{"formula": "BaPdAuIn₂", "sg": "P4/nmm", "xc": "DFT-r2SCAN", "worst-axis resistivity scaling figure of merit ρ_0 × λ [×10⁻¹⁶ Ω m²]": 35.2}
{"formula": "LaYIn₆", "sg": "P6̄m2", "xc": "DFT-r2SCAN", "worst-axis resistivity scaling figure of merit ρ_0 × λ [×10⁻¹⁶ Ω m²]": 29.2}